Calculated properties

Task: estimate the DFT-r2SCAN result for orthorhombic Mn₃GaC (Cmcm, orthorhombic) (elements: metals).
Answer: formation energy E_f of the most favorable swap defect between two different elements 2.40 eV